{"formula": "cubic intermetallic TaReRu₂", "sg": "#225", "xc": "r2SCAN", "net magnetic moment [μB per formula unit]": 3.0}
{"formula": "rhombohedral sodium lanthanum sulfide (NaLaS₂)", "sg": "#160", "xc": "r2SCAN+rVV10", "net moment [μB/formula unit]": 0.00}
{"formula": "triclinic tin vanadium sulfide (SnV₁₆S₂₄)", "sg": "#2", "xc": "r2SCAN", "total magnetic moment [μB/formula unit]": 0.00}
{"formula": "Heusler SnTiPd₂", "sg": "#225", "xc": "r2SCAN+D4", "magnetic moment per formula unit [μB]": 0.00}
{"formula": "Ba3VSe5", "sg": "I4/mcm", "xc": "EV93", "magnetic moment [μB/formula unit]": 1.00}
{"formula": "tetragonal hafnium molybdenum nitride (Hf₄MoN₅)", "sg": "#87", "xc": "r2SCAN", "remark": "the magnetic order is undecided", "net moment [μB/formula unit]": 0.44}
{"formula": "rhombohedral barium bismuth iodide (Ba₂BiI)", "sg": "#166", "xc": "r2SCAN+rVV10", "total magnetic moment per formula unit [μB]": 0.00}
{"formula": "orthorhombic vanadium ruthenium iridium oxide (VRuIr₂O₈)", "sg": "#71", "xc": "MN15-L", "remark": "doubtful: the cells may be in different spin or electronic states, so their differences needn't come from the stated change; another spin order may be lower", "magnetic moment [μB per formula unit]": 1.31}
{"formula": "monoclinic iron scandium tantalum sulfide (FeSc₂TaS₆)", "sg": "#12", "xc": "r2SCAN+rVV10", "net magnetisation [μB per formula unit]": 0.00}
{"formula": "trigonal NiSb₂Te₅", "sg": "#164", "xc": "r2SCAN+rVV10", "remark": "the magnetic order is undecided", "total magnetic moment per formula unit [μB]": 0.2}
{"formula": "Ba3AsO", "sg": "Pnma", "xc": "r2SCAN+rVV10", "magnetic moment per formula unit [μB]": 0.00}
{"formula": "monoclinic zinc manganese fluoride (ZnMnF₄)", "sg": "#14", "xc": "r2SCAN+U", "total spin moment per formula unit [μB]": 0.00}
{"formula": "trigonal potassium molybdenum oxide (K₃MoO₅)", "sg": "#156", "xc": "r2SCAN+U", "magnetic moment [μB/formula unit]": 0.00}
{"formula": "orthorhombic intermetallic Fr₃AuSn₄", "sg": "#44", "xc": "r2SCAN", "total spin moment [μB/formula unit]": 0.00}
{"formula": "monoclinic cesium nickel fluoride (CsNi₂F₈)", "sg": "#10", "xc": "r2SCAN+U", "remark": "the magnetic order is undecided", "magnetic moment [μB per formula unit]": 1.00}
{"formula": "α-Zn₂SiO₄", "xc": "r2SCAN", "total spin moment [μB/formula unit]": 0.00}
{"formula": "tetrataenite (NiFe)", "xc": "PBEsol+SOC", "magnetic moment per formula unit [μB]": 3.15}
{"formula": "monoclinic CrCsAs₂Te₇", "sg": "#5", "xc": "LDA", "remark": "another spin order may be lower", "net magnetic moment [μB/formula unit]": 3.00}
{"formula": "tetragonal cobalt nickel oxide (CoNiO₂)", "sg": "#123", "xc": "r2SCAN", "remark": "not the ground state", "total magnetic moment per formula unit [μB]": 4.80}
{"formula": "ScHBrCl", "sg": "P63mc", "xc": "r2SCAN+rVV10", "total magnetic moment per formula unit [μB]": 0.00}
{"formula": "Li5Fe2N4", "sg": "C2", "xc": "r2SCAN", "magnetic moment [μB per formula unit]": 1.0}
{"formula": "orthorhombic MgCsPO₄", "sg": "#62", "xc": "HSE06", "M_tot per f.u. [μ_B]": 0.00}
{"formula": "monoclinic intermetallic Ta₂Mn₄FeIr", "sg": "#6", "xc": "r2SCAN", "remark": "not the ground state", "magnetic moment [μB/formula unit]": 13.64}
{"formula": "CsCl-type FeV", "xc": "LDA", "magnetic moment per formula unit [μB]": 0.72}
{"formula": "tetragonal intermetallic V₄Fe₅Ga", "sg": "#123", "xc": "r2SCAN", "remark": "doubtful; other calculations of this phase find no net moment", "M_tot per f.u. [μ_B]": 4.96}
{"formula": "monoclinic TiSb₂O₈H₂", "sg": "#12", "xc": "r2SCAN+rVV10", "magnetic moment [μB/formula unit]": 0.00}
{"formula": "hexagonal strontium gold antimonide (SrAuSb)", "sg": "#194", "xc": "r2SCAN+rVV10", "magnetic moment per formula unit [μB]": 0.00}
{"formula": "CsCuZn2Se3", "sg": "P42/mmc", "xc": "HSE06", "total spin moment [μB/formula unit]": 0.00}
{"formula": "cubic indium titanium oxide (In₂Ti₂O₇)", "sg": "#227", "xc": "r2SCAN", "total magnetic moment per formula unit [μB]": 0.00}
{"formula": "ScInO3", "sg": "R3c", "xc": "r2SCAN", "net moment per formula unit [μB]": 0.00}
{"formula": "SiB2O5", "sg": "C2", "xc": "HSE06", "net magnetisation [μB per formula unit]": 0.00}
{"formula": "Ti7WCo16Si8", "sg": "Fm-3m", "xc": "r2SCAN", "total magnetic moment per formula unit [μB]": 18.00}